crystal, symmetry, theory, CIE L*, redness (a*), CIELAB b*, CIELAB chroma C*
LaPdBi, P63/mmc, r2SCAN+rVV10, 74, 3, 4, 5